PET-OMat-S (machine-learned potential) run on CPbV3 (#63) finished: volume of the conventional unit cell = 290.0 Å³, number of atoms in the cell = 20
GGA-PBE run on AlIn2N4Sc (#10) finished: unit cell volume = 91.97 Å³, number of atoms in the cell = 8
HSE06 hybrid DFT run on CuRh3 (#139) finished: cell volume V (Z = 2) = 105.1 Å³
PBEsol+D3 run on I4Br3F (Imm2) (remark: doubtful: it relaxed to a cell whose proportions differ from the given one's by over 8%) finished: unit cell volume = 482.2 Å³, number of atoms in the cell = 16
GGA-PBE run on SiSn (#164) finished: volume of the unit cell = 110.2 Å³, number of formula units Z = 2, volume per atom = 27.56 Å³
PET-OMat-S (machine-learned potential) run on HfNbTi2Si4 (Pmmm) (remark: doubtful: the cell's symmetry or starting geometry may have kept it from a lower structure) finished: cell volume (8 atoms) = 126.9 Å³
GGA-PBE run on ordered AuCl0.8Br0.2 (#139) (remark: doubtful: it relaxed to a cell whose proportions differ from the given one's by over 8%) finished: cell volume = 471.2 Å³, number of atoms in the cell = 20, volume per atom = 23.56 Å³
PET-OMat-S (machine-learned potential) run on As6Ba4BiCu8Sn (#121) finished: conventional cell volume (40 atoms) = 857.0 Å³
rSCAN run on Al6GaN8Sc (#156) finished: unit-cell volume (16 atoms) = 175.3 Å³, volume per atom = 10.96 Å³
r2SCAN meta-GGA run on AsMgPPd5Y (#99) finished: conventional cell volume (Z = 1) = 147.3 Å³
r2SCAN meta-GGA run on GdO12Ta4 (#6) finished: unit cell volume = 231.7 Å³, number of formula units Z = 1
r2SCAN+rVV10 run on TaWO2Cl5 (Immm) finished: conventional cell volume = 778.7 Å³, number of atoms in the cell = 36
rigid-ion Morse (force field) run on ordered Sr0.75Ca0.25O (#221) finished: unit cell volume = 129.6 Å³, number of atoms in the cell = 8
GGA-PBEsol run on tungsten mononitride (#186) finished: unit cell volume = 46.27 Å³, number of atoms in the cell = 4
r2SCAN meta-GGA run on Pt2HfAl (Fm-3m) finished: cell volume V = 264.5 Å³, number of atoms in the cell = 16, volume per atom = 16.53 Å³
r2SCAN+rVV10 run on theophrastite (H2NiO2) finished: unit cell volume (Z = 1) = 37.18 Å³